formula; symmetry; functional; remark; result
WTe2; Pmn21; vdW-DF3-opt2; -; total magnetic moment 0.00 μB per formula unit
rhombohedral SrMgHf2O6; R3; PBE0; -; total spin moment 0.00 μB/formula unit
tetragonal PbY2O2; I4/mmm; DFT-PBEsol; -; net moment m per formula unit 0.00 μB
tetragonal LaAgNb2O7; P4/mmm; DFT-r2SCAN; -; magnetic moment 0.00 μB per formula unit
triclinic NiNb7V7AsO32; P1; r²SCAN+U; the magnetic order is undecided; magnetic moment 7.00 μB/formula unit
monoclinic TaWO5; C2/c; DFT-r2SCAN; -; total moment μ_tot 0.00 μB per formula unit
trigonal Hf20RhAg3Sn12; P-31m; DFT-r2SCAN; -; net magnetic moment 0.00 μB/formula unit
tetragonal Mn2NbGa; P4/mmm; DFT-r2SCAN; -; magnetic moment 4.67 μB per formula unit
orthorhombic Mg3CdS4; Pmn2_1; DFT-HSE06; -; total magnetic moment per formula unit 0.00 μB
AgTi15N8; Imm2; DFT-r2SCAN; -; total magnetic moment 0.00 μB/formula unit
monoclinic hafnium tetrafluoride; C2/c; DFT-r2SCAN; -; net moment m per formula unit 0.00 μB
monoclinic HfNb2O7; C2/c; DFT-HSE06; -; net moment m per formula unit 0.00 μB
Mg2TlGa; Fm-3m; DFT-PBEsol; -; net moment per formula unit 0.00 μB
orthorhombic Nb3Ru6Mn2Fe; Immm; DFT-r2SCAN; another spin order may be lower; total magnetic moment 13.47 μB/formula unit
tetragonal CsTlRuBr6; P4_2/mmc; DFT-HSE06; another spin order may be lower; magnetic moment 2.00 μB per formula unit
monoclinic BaSr3Np2N6; C2/m; DFT-r2SCAN; -; magnetic moment 0.00 μB per formula unit
hexagonal TiTa2V2C4As; P6_3/mmc; DFT-r2SCAN; the magnetic order is undecided; magnetic moment per formula unit 0.00 μB
orthorhombic EuCdGeSe4; Ama2; vdW-DF2; in its own antiferromagnetic order; total spin moment 0.00 μB/formula unit
tetragonal Pt2CoAl2; I4/mmm; DFT-PBEsol; other calculations of this phase find no net moment; total moment μ_tot 1.70 μB per formula unit
Ti4Ru3Cu2; I4/mmm; DFT-PBE; -; total magnetic moment 0.00 μB per formula unit
rhombohedral ScNiO3; R3c; rSCAN; another spin order may be lower; net magnetic moment 1.0 μB per formula unit
GaSeS; P21/c; rev-vdW-DF2; -; magnetic moment 0.00 μB per formula unit
monoclinic NiAsF; P2/m; DFT-r2SCAN; -; total magnetic moment per formula unit 0.00 μB
trigonal Zr3O; P321; DFT-r2SCAN; -; net magnetic moment 0.00 μB/formula unit
cubic SbAs3O6; P4_332; r²SCAN+rVV10; -; magnetic moment 0.00 μB/formula unit
triclinic CsAs2F7; P-1; DFT-r2SCAN; -; total spin moment 0.00 μB/formula unit
rhombohedral RhCo; R-3m; vdW-DF-cx; another spin order may be lower; magnetic moment 2.22 μB/formula unit
monoclinic PbVO3Cl; C2/m; r²SCAN+rVV10; -; magnetic moment 0.00 μB/formula unit
monoclinic Rb5Au3S4; C2; DFT-PBEsol; -; magnetic moment 0.00 μB per formula unit
Li2CoFeF7; Imma; PBE+U; another spin order may be lower; magnetic moment 2.00 μB per formula unit
cubic AcAlO3; Pm-3m; DFT-r2SCAN; -; total spin moment 0.00 μB per formula unit
monoclinic Ti2SeS2; P2_1/m; r²SCAN+rVV10; -; total spin moment 0.00 μB per formula unit